Simulation summary

r²SCAN gives La8Co3 (R-3) a total spin moment per formula unit of 0.70 μB.
r2SCAN+rVV10 gives CsKV2Cl6 (P-6m2) a net magnetic moment of 0.00 μB per formula unit.
r²SCAN predicts that Sc9Al3O2 (P-3m1) has a net moment of 3.6 μB/formula unit.
r²SCAN gives LiMg2Pt (Fm-3m) a total magnetic moment per formula unit of 0.00 μB.
r²SCAN predicts that Ba3Si2O7 (R-3c) has a net magnetic moment of 0.00 μB/formula unit.
r²SCAN predicts that TiCr2Ir3 (I4_1/amd) has a net moment per formula unit of 0.00 μB.
r²SCAN predicts that TlNbB2O6 (Pna2_1) has a total spin moment of 0.00 μB per formula unit.
r²SCAN gives MnCo3Zn2 (Cmmm) a net magnetic moment of 7.43 μB per formula unit.
r2SCAN+U predicts that AlCr7O12 (R-3) has a total magnetic moment of 0.00 μB per formula unit.
rVV10 gives NiAu2F8 (C2/m) (remark: another spin order may be lower) a total magnetic moment per formula unit of 2.00 μB.
PBE+U gives EuBrI (Pnma) a net magnetic moment of 7.00 μB per formula unit.
PBEsol gives La2MnRu3As4 (P-4m2) (remark: another spin order may be lower) a net magnetic moment of 2.61 μB per formula unit.
r²SCAN predicts that Li9Pd2 (C2/m) has a total spin moment of 0.00 μB per formula unit.
r²SCAN gives UB2N (R-3m) a total magnetic moment of 0.00 μB/formula unit.
r²SCAN predicts that LaFeO3 (Pm-3m) (remark: another spin order may be lower) has a magnetic moment of 3.80 μB/formula unit.
r²SCAN gives TlCr4VS8 (Cm) a magnetic moment of 2.00 μB/formula unit.
r²SCAN predicts that Hf2MoPd (Fm-3m) has a total magnetic moment per formula unit of 0.00 μB.
LDA gives CoPd7 (Fm-3m) a magnetic moment of 4.08 μB per formula unit.
PBE predicts that Mg2NiAgSb2 (I-4c2) has a total spin moment per formula unit of 0.00 μB.
r2SCAN+U predicts that RbCrZrF7 (Amm2) has a total spin moment of 0.00 μB per formula unit.
MS0 gives 2H-VTe2 (remark: other calculations of this phase find no net moment) a total spin moment of 1.00 μB per formula unit.
PBE+U predicts that Na5VO4 (Pmmn) (remark: another spin order may be lower) has a total magnetic moment of 2.0 μB/formula unit.
r²SCAN predicts that Sc2FePt (P4/mmm) has a magnetic moment of 1.35 μB/formula unit.
r²SCAN gives Rb3CaAs2O6 (P-3m1) a total magnetic moment per formula unit of 1.00 μB.